Computed values

r²SCAN run on Zn₂Ir₄FeZr (P4/mmm) finished: Im ε_inter at ħω = 0.5 eV = 22, Im ε_inter at ħω = 0.75 eV = 17, Im ε_inter at ħω = 1 eV = 19, Im ε_inter at ħω = 1.25 eV = 25, Im ε_inter at ħω = 1.5 eV = 32, Im ε_inter at ħω = 2 eV = 25
r²SCAN run on AgPdMg₂ (Fm3̄m) finished: Im ε_inter at ħω = 3 eV = 6.5, Im ε_inter at ħω = 5 eV = 3.5
r²SCAN run on Au₇Cu₅Mg (Imm2) finished: Im ε_inter at ħω = 3 eV = 7.9, Im ε_inter at ħω = 5 eV = 4.7
r2SCAN+rVV10 run on CaLa6Te8 (Fm-3m) finished: Im ε_inter at ħω = 0.5 eV = 0.73, Im ε_inter at ħω = 0.75 eV = 0.92, Im ε_inter at ħω = 1 eV = 3.9, Im ε_inter at ħω = 1.25 eV = 2.2, Im ε_inter at ħω = 1.5 eV = 1.9, Im ε_inter at ħω = 2 eV = 2.2
r²SCAN run on Mg₂₄Ho₅ (I4̄3m) finished: Im ε_inter at ħω = 0.5 eV = 133, Im ε_inter at ħω = 0.75 eV = 81, Im ε_inter at ħω = 1 eV = 42, Im ε_inter at ħω = 1.25 eV = 34, Im ε_inter at ħω = 1.5 eV = 28, Im ε_inter at ħω = 2 eV = 16
r²SCAN run on Zn₃CuTi₄ (P4/mmm) finished: Im ε_inter at ħω = 3 eV = 13, Im ε_inter at ħω = 5 eV = 5.9
r²SCAN run on CuNbSi (P4/nmm) finished: Im ε_inter at ħω = 0.5 eV = 54, Im ε_inter at ħω = 0.75 eV = 44, Im ε_inter at ħω = 1 eV = 41, Im ε_inter at ħω = 1.25 eV = 36, Im ε_inter at ħω = 1.5 eV = 27, Im ε_inter at ħω = 2 eV = 22
r²SCAN run on Zn₃Cu₂Zr₃ (P6̄2m) finished: Im ε_inter at ħω = 3 eV = 9.6, Im ε_inter at ħω = 5 eV = 7.7
r²SCAN run on PtRh₅Y₆ (Cmmm) finished: Im ε_inter at ħω = 0.5 eV = 95, Im ε_inter at ħω = 0.75 eV = 41, Im ε_inter at ħω = 1 eV = 28, Im ε_inter at ħω = 1.25 eV = 21, Im ε_inter at ħω = 1.5 eV = 16, Im ε_inter at ħω = 2 eV = 8.6
r²SCAN run on PtYSi (P6̄m2) finished: Im ε_inter at ħω = 3 eV = 3.5, Im ε_inter at ħω = 5 eV = 9.0
r²SCAN run on Pd₃YGe₂ (P6₃/mmc) finished: Im ε_inter at ħω = 3 eV = 9.1, Im ε_inter at ħω = 5 eV = 7.2
r²SCAN run on RhRuMgSi (F4̄3m) finished: Im ε_inter at ħω = 3 eV = 12, Im ε_inter at ħω = 5 eV = 5.4